Simulation summary

Q: What does GW (G0W0 from r2SCAN) give for Ga7AlP8 in F-43m?
A: The QP weight at the VBM is 0.78, the quasiparticle weight at the conduction band minimum is 0.80 and the calculated band-gap energy (incl. SOC) is 2.38 eV.

Q: What does GW (G0W0 from r2SCAN) give for CuInSnSe4 in I-4?
A: The QP weight at the VBM is 0.69 and the quasiparticle weight at the conduction band minimum is 0.76.

Task: estimate the GW (G0W0 from HSE06) result for Cu2HgSnSe2S2 in Fmm2.
Answer: QP weight at the VBM 0.72 and quasiparticle weight at the conduction band minimum 0.76

Q: What does GW (G0W0 from r2SCAN) give for CuZn2AlTe4 in I-42m?
A: The QP weight at the VBM is 0.75 and the quasiparticle weight at the conduction band minimum is 0.79.

Q: What does GW (G0W0 from r2SCAN) give for Cu2VO3(PO4) in Cm?
A: The QP weight at the VBM is 0.67 and the quasiparticle weight at the conduction band minimum is 0.65.

Task: estimate the GW (G0W0 from r2SCAN) result for half-Heusler titanium nickel tin in F-43m.
Answer: QP weight at the VBM 0.70 and quasiparticle weight at the conduction band minimum 0.69

Q: What does GW (G0W0 from r2SCAN) give for orthorhombic copper germanate?
A: The QP weight at the VBM is 0.71 and the quasiparticle weight at the conduction band minimum is 0.67.